Calculations on MnOBr (Pmmn) with r2SCAN+rVV10 yield a net magnetic moment of 4.00 μB per formula unit.